We ran RPBE on V₂CAs MAX phase and found that its net moment is 0.00 μB/formula unit. We ran DFT (PBEsol) on CrFe₄B₂Si (#140) and found that its total spin moment is 5.90 μB/formula unit. When Mn₄CoCu₇Al₄ (#215) is calculated with r2SCAN meta-GGA (remark: another spin order may be lower), the net moment is 16.21 μB per formula unit. When HoCrO3 (Pnma) is calculated with r²SCAN+rVV10 (remark: 4f moments left out), the total spin moment is 0.00 μB per formula unit. We ran r²SCAN+rVV10 on TiTaBi2 (P4/nmm) and found that its magnetic moment is 0.00 μB per formula unit. When Ba4Ru3O10 (Cmce) is calculated with r2SCAN meta-GGA, the magnetic moment is 0.00 μB/formula unit. We ran r2SCAN meta-GGA on La₂CdAl₃ (#194) and found that its net magnetic moment is 0.00 μB per formula unit. We ran r2SCAN meta-GGA on MgFeIr (#63) and found that its magnetic moment per formula unit is 0.00 μB. When MgTiSCl₃ (#7) is calculated with r²SCAN+U+rVV10, the magnetic moment per formula unit is 0.00 μB. We ran optB86b-vdW on Mo₂TeSe₃ (#156) and found that its net moment per formula unit is 0.00 μB. We ran AM05 on trogtalite (CoSe₂) and found that its net magnetic moment per formula unit is 0.00 μB. When GaPdMn2N (P4/mmm) is calculated with LDA (VWN) (remark: not the ground state), the total magnetic moment is 3.97 μB per formula unit. We ran r²SCAN+U on Cu₃WO₅ (#6) and found that its total magnetic moment per formula unit is 0.00 μB. We ran HSE06 hybrid DFT on tetragonal Ba₂YTaO₆ and found that its magnetic moment is 0.00 μB per formula unit. We ran r2SCAN meta-GGA on Zr₂Al₃C₄ (#194) and found that its magnetic moment is 0.00 μB/formula unit. When Cr₅B₃ (#140) is calculated with r²SCAN-L, the magnetic moment is 0.00 μB/formula unit. When Fe₂P (#225) is calculated with r2SCAN meta-GGA (remark: another spin order may be lower), the magnetic moment is 2.61 μB per formula unit. We ran r²SCAN+rVV10 on CuRhBr4 (P2/m) and found that its magnetic moment per formula unit is 0.00 μB. When Li₂SiF₆ (#136) is calculated with r2SCAN meta-GGA, the magnetic moment per formula unit is 0.00 μB. When Ca₅Ga₂As₆ (#55) is calculated with r²SCAN+rVV10, the total magnetic moment per formula unit is 0.00 μB. We ran DFT (PBEsol) on FeCo₄Zn₂Sn (#123) (remark: another spin order may be lower) and found that its total spin moment is 4.99 μB/formula unit. We ran r2SCAN meta-GGA on Ca₃PdZn₂ (#62) and found that its net moment is 0.00 μB/formula unit. When La₂Mg₄CoPd (#38) is calculated with r2SCAN meta-GGA, the net moment is 1.30 μB per formula unit. When Hf₃C₂As₂ (#166) is calculated with r2SCAN meta-GGA, the net moment per formula unit is 0.00 μB. When RbCdP (#194) is calculated with HSEsol, the magnetic moment per formula unit is 0.00 μB. We ran r²SCAN-L on VCrMnSi (#216) (remark: doubtful) and found that its magnetic moment per formula unit is 2.00 μB. We ran B3LYP on ZnPo (#216) and found that its total magnetic moment is 0.00 μB/formula unit. When CrPt₄ (#87) is calculated with r2SCAN meta-GGA (remark: not the ground state), the net moment per formula unit is 2.75 μB. We ran r²SCAN+D4 on HfGe₁₆Si₁₅S₄₈ (#1) and found that its net moment is 0.00 μB per formula unit. We ran PBE+U on CuNi₃O₂F₆ (#14) (remark: another spin order may be lower) and found that its magnetic moment per formula unit is 6.44 μB. When Cs2Ba2Cr3F12 (C2/m) is calculated with DFT (PBE), the net moment is 12.00 μB per formula unit. We ran HSE06 hybrid DFT on CuAlGeSe₄ (#82) and found that its net moment is 0.00 μB per formula unit.